Computed values

crystal, space group, functional, result
TaW, "Pm-3m, no. 221", DFT (r2SCAN), modulus of rigidity (G) 71.9 GPa; Young's modulus (Y) 197 GPa
CsRb2CaH5, "Immm, no. 71", r²SCAN+rVV10, modulus of rigidity (G) 11 GPa; Young's modulus (Y) 27 GPa
Sr2AgAs, "Fm-3m, no. 225", r²SCAN+rVV10, modulus of rigidity (G) 28.2 GPa; Young's modulus (Y) 69.5 GPa; Poisson coefficient 0.23; density 5.40 g/cc; hydrostatic bulk modulus 43.1 GPa; universal anisotropy 0.29
ZrCrP, "P4/nmm, no. 129", DFT (r2SCAN), modulus of rigidity (G) 98.5 GPa; Young's modulus (Y) 239 GPa; Poisson coefficient 0.22; density 6.25 g/cc; hydrostatic bulk modulus 140 GPa; universal anisotropy 0.33
Sc5Rh4Pd, P4/mmm, DFT (r2SCAN), modulus of rigidity (G) 44.5 GPa; Young's modulus (Y) 121 GPa; Poisson coefficient 0.36; density 7.34 g/cc; hydrostatic bulk modulus 143 GPa; universal anisotropy 1.2
Mg8Pt, "I4/mmm, no. 139", DFT (r2SCAN), modulus of rigidity (G) 22.1 GPa; Young's modulus (Y) 57.8 GPa; Poisson coefficient 0.31; density 3.55 g/cc; hydrostatic bulk modulus 49.6 GPa; universal anisotropy 12
Pt2MnIn, "I4/mmm, no. 139", DFT (r2SCAN), modulus of rigidity (G) 68 GPa; Young's modulus (Y) 179 GPa
La6As3TeSe2, "C2/m, no. 12", r²SCAN+rVV10, modulus of rigidity (G) 39.6 GPa; Young's modulus (Y) 100 GPa; Poisson coefficient 0.26; density 6.26 g/cc; hydrostatic bulk modulus 70.5 GPa; universal anisotropy 1.6
HoPdTl, "P-62m, no. 189", DFT (r2SCAN), modulus of rigidity (G) 29.1 GPa; Young's modulus (Y) 79.2 GPa; Poisson coefficient 0.36; density 12.1 g/cc; hydrostatic bulk modulus 93.7 GPa; universal anisotropy 0.27
Sn3IrS8, "C2/m, no. 12", r²SCAN+rVV10, modulus of rigidity (G) 27.8 GPa; Young's modulus (Y) 70.2 GPa; Poisson coefficient 0.26; density 5.29 g/cc; hydrostatic bulk modulus 37.9 GPa; universal anisotropy 3.9
Zr3Au2Al4, "C2/m, no. 12", DFT (r2SCAN), modulus of rigidity (G) 70.1 GPa; Young's modulus (Y) 178 GPa; Poisson coefficient 0.27; density 7.82 g/cc; hydrostatic bulk modulus 126 GPa; universal anisotropy 0.58
SrPtAl2Si, "I4mm, no. 107", DFT (r2SCAN), modulus of rigidity (G) 52.2 GPa; Young's modulus (Y) 132 GPa; Poisson coefficient 0.26; density 6.17 g/cc; hydrostatic bulk modulus 92.8 GPa; universal anisotropy 0.15